With DFT (r2SCAN), we obtain for Li2Sr2Ge3 [Cmcm] a Fermi-level DOS projected onto Sr 4d orbitals (per eV per Sr atom) of 0.37, a Fermi-level DOS projected onto Ge 4s orbitals (per eV per Ge atom) of 0.014 and a Fermi-level DOS projected onto Ge 4p orbitals (per eV per Ge atom) of 0.61. With r2SCAN+U, we obtain for Mg2FeSbO6 [P21/m, No. 11] a nearest-neighbour Sb–O distance of 1.95 Å, a nearest-neighbour Mg–O distance of 2.00 Å and a nearest-neighbour Fe–O distance of 2.02 Å. With DFT (r2SCAN), we obtain for amorphous Zr29.5Ta3.3O67.2 (remark: a learned potential made the glass) a DC dielectric constant of 22.663. Calculations on p-type carriers in GeRuS [Pmn21, No. 31] with r2SCAN + SOC (remark: The undoped crystal's own electrons and holes change the coefficient by 10 μV/K or more up to 10¹⁸ per cm³ at 600 K and up to 10¹⁹ at 900 K, and the second set's often at heavier doping and lower temperature too. Those values, of which some even have their sign reversed, hang on the gap, and on giving electrons and holes the same relaxation time. r2SCAN usually makes a gap too narrow. HSE06 gives these bands a gap of 1.34 eV) yield a S (900 K, doping 1e+18 cm⁻³) of -73 μV K⁻¹, a S (900 K, doping 1e+19 cm⁻³) of 287 μV K⁻¹, a S (900 K, doping 1e+20 cm⁻³) of 343 μV K⁻¹ and a S (900 K, doping 1e+21 cm⁻³) of 170 μV K⁻¹. With r2SCAN+rVV10, we obtain for C30H24N6 [P-1, No. 2] a volume per atom of 10 Å3/atom. With DFT (r2SCAN), we obtain for ReTeS [F-43m, No. 216] an elastic stiffness constant C11 of 135 GPa, an elastic stiffness constant C12 of 53.1 GPa and an elastic stiffness constant C44 of 54.7 GPa. With DFT (r2SCAN), we obtain for InGa3O6 [P-1, No. 2] (at 300 K) a lattice component of thermal conductivity (κ_l) of 12 W/mK, a monoisotopic lattice thermal conductivity of 12 W/mK, a κ_lat (grain size 100 nm) of 6.4 W/mK, a thermal diffusivity of the lattice of 4.3 mm²/s, an isochoric volumetric heat capacity of 2.73 MJ/(m³ K) and an anharmonic phonon linewidth as a percentage of phonon frequency (weighted by heat capacity) of 1.4. With DFT (r2SCAN), we obtain for CaLaNi2 [Amm2, No. 38] a lightness (L*) of 78, a CIELAB a* (+ red, − green) of 0.00, a color parameter b* of 0.00 and a C*_ab of 0.00.